Crystal; Symmetry; Theory; Result
K3UCl6; P2_1/c, monoclinic; r2SCAN+U; band centre from the valence band top (filled shells, Cl 3p) -4.05 eV
RbCuPS4; I4/mcm, tetragonal; r2SCAN+rVV10; band centre from the valence band top (filled shells, S 3p) -3.18 eV
RbAgZrSeS2; P2_1/m, monoclinic; r2SCAN+rVV10; "band centre from the valence band top (filled shells, Se 4p) -2.62 eV; electrons per atom (filled shells, S 3p) 4.8; band centre from the valence band top (filled shells, S 3p) -3.20 eV"
Rb2Mg2InCl7; I4/mmm, tetragonal; r2SCAN+rVV10; band centre from the valence band top (filled shells, Cl 3p) -2.09 eV